1. Ti3GaC2 MAX phase: r²SCAN mean linear thermal expansion (1000 K) 8.7 ppm/K, mean linear thermal expansion (1300 K) 8.9 ppm/K
2. Ag3O (P-31m, No. 162): r²SCAN mean linear thermal expansion (100 K) 11.3 ppm/K, mean linear thermal expansion (200 K) 15.0 ppm/K, mean linear thermal expansion (300 K) 16.1 ppm/K, mean linear thermal expansion (400 K) 16.5 ppm/K, mean linear thermal expansion (500 K) 16.7 ppm/K, mean linear thermal expansion (700 K) 16.9 ppm/K
3. scheelite strontium tungsten oxide (I41/a, No. 88): r²SCAN mean linear thermal expansion (100 K) 7.5 ppm/K, mean linear thermal expansion (200 K) 10.7 ppm/K, mean linear thermal expansion (300 K) 11.8 ppm/K, mean linear thermal expansion (400 K) 12.4 ppm/K, mean linear thermal expansion (500 K) 12.7 ppm/K, mean linear thermal expansion (700 K) 13.0 ppm/K [experimental value: linear thermal expansion coefficient = 27.3 10⁻⁶/K (scheelite, single crystal, along c)]
4. LaRu2Al2B (P4/mmm, No. 123): r²SCAN mean linear thermal expansion (100 K) 3.9 ppm/K, mean linear thermal expansion (200 K) 6.3 ppm/K, mean linear thermal expansion (300 K) 7.3 ppm/K, mean linear thermal expansion (400 K) 7.7 ppm/K, mean linear thermal expansion (500 K) 8.0 ppm/K, mean linear thermal expansion (700 K) 8.2 ppm/K